First-principles data

Compound & Symmetry & Case & Functional & Result \\
\hline
RbCuCrTe$_{2}$S & P2$_{1}$/m, No. 11 & - & r2SCAN+rVV10 & spin polarisation of current 8 % \\
K5CuO2(O2) & C2/c & - & r2SCAN+U & net moment 0.00 μB/atom \\
VMoPt$_{14}$ & Imm2, No. 44 & - & r2SCAN+rVV10 & density of states within about 0.4 eV of the Fermi level 1.217 states/eV per atom \\
Ti3Ge & Pmmn & - & r2SCAN & plasma frequency 2.34 eV; rms Fermi velocity 2.42 ×10⁵ m/s; resistivity times mean free path 23.6 ×10⁻¹⁶ Ω m²; lowest plasma frequency 2.10 eV; highest plasma frequency 2.69 eV; resistivity times mean free path along best axis 18.7 ×10⁻¹⁶ Ω m² \\
BaF$_{3}$ & Pmmn, No. 59 & - & HSE06 & calculated band gap 3.76 eV \\
SrBi$_{2}$O$_{4}$ & C2/m, No. 12 & - & DD-RSH-CAM with spin-orbit coupling & calculated excess of the least direct gap over the band gap by DD-RSH-CAM 0.15 eV \\
InGaSb$_{2}$ & P4/mmm, No. 123 & +3% uniaxial strain along [110] & LDA (VWN) & density of states within about 0.2 eV of the Fermi level 0.608 states/eV per atom; mean Fermi velocity 8.405 10⁵ m/s \\
L12-ordered AgAu$_{3}$(111) surface & - & - & r2SCAN & surface energy 0.91 J/m2 \\
PaPt$_{5}$(110) surface & F$\bar{4}$3m, No. 216 & outermost layer 2 Pt, subsurface PaPt$_{3}$ and, on the other side, outermost layer PaPt$_{3}$, subsurface 2 Pt & r2SCAN & mean surface energy 1.79 J/m²; mean tensile surface stress averaged over directions 1.2 N/m \\
CuCoIrO$_{6}$ & P$\bar{1}$, No. 2 & - & r2SCAN+U & states at the Fermi level per eV per atom of its element (Cu 3d) 0.15; states at the Fermi level per eV per atom of its element (Co 3d) 0.38; states at the Fermi level per eV per atom of its element (Ir 5d) 1.13; states at the Fermi level per eV per atom of its element (O 2p) 0.37 \\
Y$_{5}$GeTe$_{5}$ & C2/m, No. 12 & - & r2SCAN+rVV10 & electrons per atom (filled shells, Y 4d) 2.0; electrons per atom (filled shells, Ge 4s) 1.4; band centre from the Fermi level (filled shells, Ge 4s) -8.41 eV; electrons per atom (filled shells, Ge 4p) 3.3; band centre from the Fermi level (filled shells, Ge 4p) -1.95 eV; electrons per atom (filled shells, Te 5s) 1.7 \\
La$_{3}$Y$_{2}$TaN$_{6}$ & C2/m, No. 12 & - & r2SCAN & energy of formation -1.62 eV/atom \\
Sc$_{5}$Ga$_{2}$Sb & I4/mcm, No. 140 & - & r2SCAN & electrons per atom (filled shells, Sb 5s) 1.5; band centre from the Fermi level (filled shells, Sb 5s) -10.21 eV; electrons per atom (filled shells, Sb 5p) 4.0; band centre from the Fermi level (filled shells, Sb 5p) -3.44 eV \\
OsGe & P2$_{1}$3, No. 198 & - & Boltzmann equation in r2SCAN & share of the lattice thermal conductivity that is tunnelling between modes at 300 K by the Boltzmann equation in r2SCAN 0.96 %; ratio of the best direction's lattice thermal conductivity to the worst's at 300 K by the Boltzmann equation in r2SCAN 1.00; lattice thermal conductivity in its worst direction at 300 K by the Boltzmann equation in r2SCAN 9.03 W/(m K); mean width of the phonons, as a share of their frequency, at 300 K by the Boltzmann equation in r2SCAN 0.70 %; mean lattice thermal conductivity in r2SCAN at 300 K 9.03 W/(m K) \\
chalcopyrite BeGeP$_{2}$(101) surface & - & - & r2SCAN & surface energy 1.16 J/m2 \\
BaAu$_{2}$Ga$_{2}$ & I4/mmm, No. 139 & - & r2SCAN+D3(BJ)-ATM+SOC & energy of formation -0.63 eV/atom \\